Task: estimate the r2SCAN+rVV10 result for rhombohedral In7Te10 [R32, No. 155].
Answer: energy above hull 0.0 meV/atom, cohesive energy 2.99 eV/atom, density 5.59 g/cm³ and formation energy with spin-orbit coupling -0.420 eV/atom

Q: What does r2SCAN+rVV10 give for monoclinic C14H11N3O4 [P2_1, No. 4]?
A: The energy above hull is 298 meV/atom, the cohesive energy is 5.16 eV/atom and the density is 1.57 g/cm³.

Q: What does r2SCAN+U give for cubic chromic fluoride (CrF3) [Fd-3m, No. 227]?
A: The energy above hull is 19 meV/atom and the density is 2.75 g/cm³.
As measured, CrF3 (R-3c) has a density of 3.8 g/cm³ (288 to 298 K).

Q: What does r2SCAN+rVV10 give for monoclinic ordered PbBr1.5Cl0.5 [C2/m, No. 12]?
A: The energy above hull is 38 meV/atom, the cohesive energy is 3.12 eV/atom, the density is 5.72 g/cm³ and the formation energy with spin-orbit coupling is -1.029 eV/atom.

Q: What does DFT (r2SCAN) give for cubic LiNbCoAl [F-43m, No. 216]?
A: The energy above hull is 25 meV/atom, the cohesive energy is 4.39 eV/atom and the density is 5.95 g/cm³.

Q: What does r2SCAN+rVV10 give for orthorhombic La2NI2F [Ibam, No. 72]?
A: The energy above hull is 0.0 meV/atom, the cohesive energy is 5.40 eV/atom, the density is 5.84 g/cm³ and the formation energy with spin-orbit coupling is -2.550 eV/atom.

Q: What does r2SCAN+rVV10 give for triclinic C18H13Cl2N3OS [P-1, No. 2]?
A: The energy above hull is 333 meV/atom, the cohesive energy is 5.07 eV/atom and the density is 1.63 g/cm³.

Q: What does r2SCAN+rVV10 give for orthorhombic RbCd2Cl5 [Cmcm, No. 63]?
A: The energy above hull is 31 meV/atom, the cohesive energy is 2.90 eV/atom and the density is 3.84 g/cm³.

Q: What does r2SCAN+U give for Ni2PdF8 [C2/m]?
A: The energy above hull is 69 meV/atom and the density is 4.90 g/cm³.

Q: What does r2SCAN+U give for Fe4Ta2O9 [Cc]?
A: The energy above hull is 3 meV/atom, the density is 7.15 g/cm³ and the formation energy with spin-orbit coupling is -2.293 eV/atom.

Task: estimate the r2SCAN+rVV10 result for monoclinic C16H16N6O8 [C2, No. 5].
Answer: energy above hull 350 meV/atom, cohesive energy 4.86 eV/atom and density 1.62 g/cm³

Q: What does DFT (r2SCAN) give for weberite-type Nd3NbO7 [Pnma, No. 62] (remark: 4f levels left out)?
A: The energy above hull is 0.0 meV/atom and the density is 6.62 g/cm³.

Task: estimate the r2SCAN+U result for cubic LaVF6 [Fm-3m, No. 225].
Answer: energy above hull 93 meV/atom and density 3.23 g/cm³

Task: estimate the r2SCAN+U result for Ba2Ag2CuZnF14 [C2/c].
Answer: energy above hull 43 meV/atom and density 5.36 g/cm³

Task: estimate the r2SCAN+rVV10 result for cubic Cs2LiTbCl6 [Fm-3m, No. 225] (remark: 4f levels left out).
Answer: energy above hull 0.0 meV/atom and density 3.80 g/cm³

Q: What does r2SCAN+rVV10 give for monoclinic C7H7Br [P2_1, No. 4]?
A: The energy above hull is 122 meV/atom, the cohesive energy is 4.83 eV/atom and the density is 1.82 g/cm³.

Q: What does r2SCAN+rVV10 give for rhombohedral LaInBr [R-3m, No. 166]?
A: The energy above hull is 51 meV/atom, the cohesive energy is 4.18 eV/atom and the density is 5.75 g/cm³.

Q: What does r2SCAN+rVV10 give for C10H16Cl2N4O3 [P-1]?
A: The energy above hull is 289 meV/atom, the cohesive energy is 4.41 eV/atom and the density is 1.51 g/cm³.

Q: What does r2SCAN+rVV10 give for RbAgIBr6 [Imm2]?
A: The energy above hull is 78 meV/atom, the cohesive energy is 2.11 eV/atom, the density is 4.26 g/cm³ and the formation energy with spin-orbit coupling is -0.520 eV/atom.

Task: estimate the r2SCAN+rVV10 result for monoclinic KAgHfTe2Se [P2_1/m, No. 11].
Answer: energy above hull 0.0 meV/atom, cohesive energy 4.13 eV/atom, density 6.46 g/cm³ and formation energy with spin-orbit coupling -1.040 eV/atom

Task: estimate the DFT (r2SCAN) result for monoclinic NaLiHfO3 [C2/c, No. 15].
Answer: energy above hull 22 meV/atom, cohesive energy 5.83 eV/atom, density 6.36 g/cm³ and formation energy with spin-orbit coupling -2.904 eV/atom

Q: What does DFT (r2SCAN) give for rhombohedral Nb3Si(PO4)6 [R3, No. 146]?
A: The energy above hull is 3 meV/atom, the cohesive energy is 5.89 eV/atom and the density is 3.17 g/cm³.

Task: estimate the r2SCAN+U result for monoclinic nickel tungsten oxide (NiWO4) [P2_1/c, No. 14].
Answer: energy above hull 88 meV/atom and density 7.77 g/cm³

Task: estimate the r2SCAN+rVV10 result for TbUSe4 [C2/m] (remark: 4f levels left out).
Answer: energy above hull 72 meV/atom, density 6.59 g/cm³ and net moment without 4f moments 0.00 μB per formula unit

Task: estimate the DFT (r2SCAN) result for cubic lanthanum oxide fluoride (LaOF) [F-43m, No. 216].
Answer: energy above hull 49 meV/atom, cohesive energy 6.66 eV/atom and density 6.09 g/cm³
When LaOF (CaF2 type, Fm-3m) is measured, the density is 6 g/cm³ (X-ray density from lattice constants, X-ray diffraction).

Q: What does r2SCAN+rVV10 give for Sr6Si2NBr [Fm-3m]?
A: The energy above hull is 224 meV/atom, the cohesive energy is 3.45 eV/atom and the density is 3.60 g/cm³.

Q: What does r2SCAN+rVV10 give for monoclinic (C2H10N2)Br2 [C2/m, No. 12]?
A: The energy above hull is 79 meV/atom, the cohesive energy is 3.62 eV/atom and the density is 2.20 g/cm³.

Task: estimate the r2SCAN+rVV10 result for trigonal In2HfF6 [P-3m1, No. 164].
Answer: energy above hull 66 meV/atom, cohesive energy 4.99 eV/atom, density 4.80 g/cm³ and formation energy with spin-orbit coupling -3.062 eV/atom

Task: estimate the DFT (r2SCAN) result for monoclinic YbWN3 [C2/c, No. 15].
Answer: energy above hull 14 meV/atom, cohesive energy 5.88 eV/atom, density 8.83 g/cm³ and formation energy with spin-orbit coupling -1.018 eV/atom

Task: estimate the r2SCAN+rVV10 result for C6H8CuIN2 [P21/c].
Answer: energy above hull 173 meV/atom, cohesive energy 4.54 eV/atom, density 2.54 g/cm³ and formation energy with spin-orbit coupling -0.091 eV/atom

Task: estimate the r2SCAN+U result for LiFePO4 [Cmcm].
Answer: energy above hull 12 meV/atom and density 3.70 g/cm³
As measured, LiFePO4 (triphylite, Pnma) has a density of 3.6 g/cm³.

Q: What does DFT (r2SCAN) give for monoclinic PbLu2F8 [C2/m, No. 12]?
A: The energy above hull is 12 meV/atom, the cohesive energy is 5.58 eV/atom, the density is 8.27 g/cm³ and the formation energy with spin-orbit coupling is -3.855 eV/atom.